Calculated properties

Calculations on AgBaFTe in P4/nmm, No. 129 with r²SCAN+rVV10 yield a lattice vibrational entropy at 50 K of 33.6 J/(mol K), a lattice vibrational entropy at 100 K of 77.2 J/(mol K), a lattice vibrational entropy at 200 K of 136.4 J/(mol K), a lattice vibrational entropy at 298 K of 174.0 J/(mol K), a lattice vibrational entropy at 600 K of 242.8 J/(mol K) and a lattice vibrational entropy at 1000 K of 293.2 J/(mol K).
With r²SCAN, we obtain for LiO2 in Pbca a lattice vibrational entropy at 50 K of 3.9 J/(mol K), a lattice vibrational entropy at 100 K of 17.1 J/(mol K), a lattice vibrational entropy at 200 K of 44.7 J/(mol K), a lattice vibrational entropy at 298 K of 66.6 J/(mol K), a lattice vibrational entropy at 600 K of 111.3 J/(mol K) and a lattice vibrational entropy at 1000 K of 147.6 J/(mol K).
With r²SCAN, we obtain for pyroxene-type BiGaO$_3$ a lattice vibrational entropy at 50 K of 13.0 J/(mol K), a lattice vibrational entropy at 100 K of 38.0 J/(mol K), a lattice vibrational entropy at 200 K of 83.5 J/(mol K), a lattice vibrational entropy at 298 K of 120.0 J/(mol K), a lattice vibrational entropy at 600 K of 196.5 J/(mol K) and a lattice vibrational entropy at 1000 K of 257.5 J/(mol K).
With r²SCAN+U, we obtain for GaAlCr2O6 in R3 a lattice vibrational entropy at 50 K of 3 J/(mol K), a lattice vibrational entropy at 100 K of 18 J/(mol K), a lattice vibrational entropy at 200 K of 73 J/(mol K), a lattice vibrational entropy at 298 K of 133 J/(mol K), a lattice vibrational entropy at 600 K of 275 J/(mol K) and a lattice vibrational entropy at 1000 K of 394 J/(mol K).
With r²SCAN, we obtain for ZrNi2P2 in I4/mmm a lattice vibrational entropy at 50 K of 10.5 J/(mol K), a lattice vibrational entropy at 100 K of 39.5 J/(mol K), a lattice vibrational entropy at 200 K of 95.0 J/(mol K), a lattice vibrational entropy at 298 K of 136.5 J/(mol K), a lattice vibrational entropy at 600 K of 218.5 J/(mol K) and a lattice vibrational entropy at 1000 K of 281.0 J/(mol K).
Calculations on B$_6$Ba$_2$MnO$_{12}$ in R-3, No. 148 with r²SCAN+U yield a lattice vibrational entropy at 50 K of 29 J/(mol K), a lattice vibrational entropy at 100 K of 105 J/(mol K), a lattice vibrational entropy at 200 K of 242 J/(mol K), a lattice vibrational entropy at 298 K of 355 J/(mol K), a lattice vibrational entropy at 600 K of 615 J/(mol K) and a lattice vibrational entropy at 1000 K of 850 J/(mol K).
With r²SCAN, we obtain for D03-ordered CoFe$_3$ a lattice vibrational entropy at 50 K of 2.8 J/(mol K), a lattice vibrational entropy at 100 K of 20.0 J/(mol K), a lattice vibrational entropy at 200 K of 63.2 J/(mol K), a lattice vibrational entropy at 298 K of 97.2 J/(mol K), a lattice vibrational entropy at 600 K of 162.8 J/(mol K) and a lattice vibrational entropy at 1000 K of 213.2 J/(mol K).
Calculations on Cu6TaVS8 in P-4m2 with r²SCAN yield a lattice vibrational entropy at 50 K of 51 J/(mol K), a lattice vibrational entropy at 100 K of 152 J/(mol K), a lattice vibrational entropy at 200 K of 334 J/(mol K), a lattice vibrational entropy at 298 K of 470 J/(mol K), a lattice vibrational entropy at 600 K of 731 J/(mol K) and a lattice vibrational entropy at 1000 K of 931 J/(mol K).
With r²SCAN, we obtain for O$_6$ScTeY in P-31c, No. 163 a lattice vibrational entropy at 50 K of 8.1 J/(mol K), a lattice vibrational entropy at 100 K of 35.1 J/(mol K), a lattice vibrational entropy at 200 K of 99.0 J/(mol K), a lattice vibrational entropy at 298 K of 158.4 J/(mol K), a lattice vibrational entropy at 600 K of 290.7 J/(mol K) and a lattice vibrational entropy at 1000 K of 399.6 J/(mol K).
Calculations on olivine AsLiNiO$_4$ with r²SCAN+U yield a lattice vibrational entropy at 50 K of 4.9 J/(mol K), a lattice vibrational entropy at 100 K of 25.9 J/(mol K), a lattice vibrational entropy at 200 K of 77.7 J/(mol K), a lattice vibrational entropy at 298 K of 123.2 J/(mol K), a lattice vibrational entropy at 600 K of 225.4 J/(mol K) and a lattice vibrational entropy at 1000 K of 309.4 J/(mol K).
With r²SCAN, we obtain for LiSrGaN2 in C2/m a lattice vibrational entropy at 50 K of 7.0 J/(mol K), a lattice vibrational entropy at 100 K of 26.5 J/(mol K), a lattice vibrational entropy at 200 K of 67.5 J/(mol K), a lattice vibrational entropy at 298 K of 102.5 J/(mol K), a lattice vibrational entropy at 600 K of 178.5 J/(mol K) and a lattice vibrational entropy at 1000 K of 239.5 J/(mol K).
With r²SCAN+rVV10, we obtain for C$_4$H$_6$O$_7$Sr in P2$_1$, No. 4 a lattice vibrational entropy at 50 K of 23 J/(mol K), a lattice vibrational entropy at 100 K of 72 J/(mol K), a lattice vibrational entropy at 200 K of 162 J/(mol K), a lattice vibrational entropy at 298 K of 238 J/(mol K), a lattice vibrational entropy at 600 K of 419 J/(mol K) and a lattice vibrational entropy at 1000 K of 592 J/(mol K).
With r²SCAN, we obtain for CsCa(N$_3$)$_3$·H$_2$O in P-1, No. 2 a lattice vibrational entropy at 50 K of 46 J/(mol K), a lattice vibrational entropy at 100 K of 119 J/(mol K), a lattice vibrational entropy at 200 K of 232 J/(mol K), a lattice vibrational entropy at 298 K of 316 J/(mol K), a lattice vibrational entropy at 600 K of 493 J/(mol K) and a lattice vibrational entropy at 1000 K of 641 J/(mol K).
With r²SCAN, we obtain for defect chalcopyrite Al$_2$HgS$_4$ a lattice vibrational entropy at 50 K of 29.4 J/(mol K), a lattice vibrational entropy at 100 K of 70.7 J/(mol K), a lattice vibrational entropy at 200 K of 144.2 J/(mol K), a lattice vibrational entropy at 298 K of 200.2 J/(mol K), a lattice vibrational entropy at 600 K of 312.9 J/(mol K) and a lattice vibrational entropy at 1000 K of 399.7 J/(mol K).
Calculations on CdO$_2$Zn in Pna2$_1$, No. 33 with r²SCAN yield a lattice vibrational entropy at 50 K of 12.8 J/(mol K), a lattice vibrational entropy at 100 K of 34.4 J/(mol K), a lattice vibrational entropy at 200 K of 72.4 J/(mol K), a lattice vibrational entropy at 298 K of 102.8 J/(mol K), a lattice vibrational entropy at 600 K of 165.6 J/(mol K) and a lattice vibrational entropy at 1000 K of 214.8 J/(mol K).
With r²SCAN, we obtain for BaO$_3$Sn$_2$ in C2, No. 5 a lattice vibrational entropy at 50 K of 30.0 J/(mol K), a lattice vibrational entropy at 100 K of 70.8 J/(mol K), a lattice vibrational entropy at 200 K of 136.2 J/(mol K), a lattice vibrational entropy at 298 K of 184.2 J/(mol K), a lattice vibrational entropy at 600 K of 280.8 J/(mol K) and a lattice vibrational entropy at 1000 K of 355.2 J/(mol K).